{"compound": "fluoborite (Mg3(BO3)F3)", "system": "at a temperature of 300 K", "method": "DFT (r2SCAN)", "50% thermal conductivity accumulation frequency at 100 nm grain size [cm-1]": 152, "90% thermal conductivity accumulation frequency at 100 nm grain size [cm-1]": 326}
{"compound": "HfTiSbAs", "space_group": "P-6m2, #187", "method": "DFT (r2SCAN)", "principal component of the electric field gradient at the hafnium site [×10²¹ V/m²]": -4.76, "Hf quadrupolar asymmetry parameter η_Q": 0.00, "magnitude of e²qQ/h at the Hf site [MHz]": 388, "highest ν_NQR(Hf) [MHz]": 83.1, "principal component of the electric field gradient at the titanium site [×10²¹ V/m²]": -1.49, "Ti quadrupolar asymmetry parameter η_Q": 0.00}
{"compound": "BaSr2AlO4F", "space_group": "I4/mcm", "system": "(112) surface, ending in half a plane of Ba2Sr2O2 over 2 O, from the bulk band edges", "method": "hybrid DFT (HSE06)", "surface EA [eV]": -2.57}
{"compound": "HfGe", "space_group": "Pnma", "method": "DFT (r2SCAN)", "shear modulus [GPa]": 72.5, "elastic modulus (E) [GPa]": 185, "Poisson's ratio ν": 0.28, "mass density [g cm⁻³]": 11.5, "K [GPa]": 137, "universal anisotropy index A^U": 0.90}
{"compound": "fcc Cu(110) with a cubic Ir(100) overlayer, fit 3", "method": "r2SCAN+rVV10", "W_sep [J m-2]": 4.27, "d_min (film–substrate) [Å]": 2.41, "contact potential V_c [eV]": 1.19}
{"compound": "Hf3GeO8", "space_group": "P-43m", "system": "electrons", "method": "HSE06 + SOC", "max. power factor/τ (T = 300 K) [×10¹⁰ W/(m K² s)]": 9.6, "max. power factor/τ (T = 600 K) [×10¹⁰ W/(m K² s)]": 24, "max. power factor/τ (T = 900 K) [×10¹⁰ W/(m K² s)]": 33}
{"compound": "Ca2VO4Cl", "space_group": "Pbcm", "system": "Cl vacancy, in the growth that favours it most", "method": "r2SCAN with HSE06 band edges", "remark": "further charges may be stable", "defect formation energy with E_F halfway between the VBM and CBM [eV]": -0.66}
{"compound": "β-Pd2As", "method": "DFT (r2SCAN)", "spectral reflectance R(λ) at 450 nm [%]": 48, "spectral reflectance R(λ) at 550 nm [%]": 56, "spectral reflectance R(λ) at 633 nm [%]": 60, "spectral reflectance R(λ) at 650 nm [%]": 61}
{"compound": "cubic Na2Se(111) with a rhombohedral PtTe(0001) overlayer", "method": "r2SCAN+rVV10", "d_min (film–substrate) [Å]": 3.14, "dipole potential step across the interface [eV]": 0.985}
{"compound": "ordered FeSe0.5S1.5", "space_group": "Pm, #6", "method": "DFT (r2SCAN)", "remark": "signs depend on the cell's orientation", "piezoelectric coefficient d31 [pC/N]": 0.1, "piezoelectric coefficient d32 [pC/N]": 0.0, "piezoelectric coefficient d33 [pC/N]": -0.5, "piezoelectric coefficient d35 [pC/N]": 0.4}
{"compound": "Sc3Ni4Zn4", "space_group": "Immm, #71", "method": "DFT (r2SCAN)", "PDOS(E_F) of scandium 3d orbitals per eV per atom of Sc": 0.76, "PDOS(E_F) of nickel 3d orbitals per eV per atom of Ni": 0.34, "PDOS(E_F) of zinc 3d orbitals per eV per atom of Zn": 0.009}
{"compound": "MgGa2GeN4", "space_group": "Pmn2_1, #31", "method": "hybrid DFT (HSE06)", "HSE06 Fermi surface complexity factor for electrons": 1, "m_e* (HSE06, lightest direction) [mₑ]": 0.23, "maximum eigenvalue of the electron effective mass tensor at the HSE06 level [mₑ]": 0.24, "smallest HSE06 direct gap between the first and second conduction bands near the band edge [eV]": 2.31, "assured Fermi surface complexity factor for electrons from HSE06": 1, "assured electron density-of-states effective mass (HSE06) [mₑ]": 0.23}
{"compound": "cubic Laves phase PuNi2", "method": "DFT (r2SCAN)", "net magnetization [μB per atom]": 0.00}
{"compound": "SrZnIn", "space_group": "C2/m, #12", "method": "DFT (r2SCAN)", "shear modulus [GPa]": 26.5, "elastic modulus (E) [GPa]": 65.4, "Poisson's ratio ν": 0.23, "mass density [g cm⁻³]": 5.58, "K [GPa]": 40.7, "universal anisotropy index A^U": 0.47}
{"compound": "InGa5Sb5As", "space_group": "P3m1, #156", "method": "DFT-PBEsol", "remark": "without LO-TO splitting", "highest optical phonon frequency at Γ [cm-1]": 244}
{"compound": "V2Mo8Al", "space_group": "C2/m", "method": "DFT (r2SCAN)", "number of 3d electrons per vanadium atom in filled states": 3.8, "occupied V 3d band center relative to the Fermi level [eV]": -1.77, "number of 4d electrons per molybdenum atom in filled states": 5.3, "occupied Mo 4d band center relative to the Fermi level [eV]": -2.50, "number of 3p electrons per aluminum atom in filled states": 2.2, "occupied Al 3p band center relative to the Fermi level [eV]": -3.13}
{"compound": "CsLiMnCl4", "space_group": "P2_1/m, #11", "method": "r2SCAN+U+rVV10", "m_e*[010] [mₑ]": 2.9, "electron effective mass at 6° from the a axis [mₑ]": 3.5, "electron mass 6° off the ab-plane normal [mₑ]": 7.2}
{"compound": "Gd2Ru2O7", "space_group": "Fd-3m", "method": "DFT (r2SCAN)", "mass density [g cm⁻³]": 7.79, "E_compound − E_competing phases [meV per atom]": -16, "E_coh [eV atom⁻¹]": 6.07}
{"compound": "diantimony trisulfide", "space_group": "C2/m, #12", "system": "hole transport", "method": "HSE06 + SOC", "Seebeck coefficient at 900 K and a carrier concentration of 1e+18 cm⁻³ [μV K⁻¹]": 733, "Seebeck coefficient at 900 K and a carrier concentration of 1e+19 cm⁻³ [μV K⁻¹]": 535, "Seebeck coefficient at 900 K and a carrier concentration of 1e+20 cm⁻³ [μV K⁻¹]": 337, "Seebeck coefficient at 900 K and a carrier concentration of 1e+21 cm⁻³ [μV K⁻¹]": 141}
{"compound": "Cs2Zn3I8", "space_group": "Cm, #8", "method": "r2SCAN+rVV10", "energy above hull (E_hull) [meV per atom]": 3, "E_coh [eV atom⁻¹]": 2.44, "mass density [g cm⁻³]": 4.62, "energy of formation including the spin-orbit interaction [eV atom⁻¹]": -1.026}
{"compound": "rhombohedral dibismuth triselenide", "system": "substitutional Pb on the Bi site (PbBi), growth conditions giving the lowest defect formation energy", "method": "r2SCAN+rVV10 with HSE06 band edges", "formation energy at the VBM for charge state 0 [eV]": 0.61, "formation energy at the VBM for charge state -1 [eV]": 0.61}
{"compound": "CaZnSb2", "space_group": "Pnma", "method": "r2SCAN+rVV10", "Im ε_inter at ħω = 3 eV": 28, "Im ε_inter at ħω = 5 eV": 9.0}
{"compound": "Ag2MnGaS4", "space_group": "I-4, #82", "method": "DFT (r2SCAN)", "number of 4p electrons per gallium atom in filled states": 1.7, "number of 3p electrons per sulfur atom in filled states": 4.8, "occupied S 3p band center relative to the Fermi level [eV]": -3.16}
{"compound": "WN2", "space_group": "Fd-3m", "system": "+3.6% biaxial strain in the (001) plane", "method": "DD-r2SCANH", "calculated direct band gap [eV]": 1.057}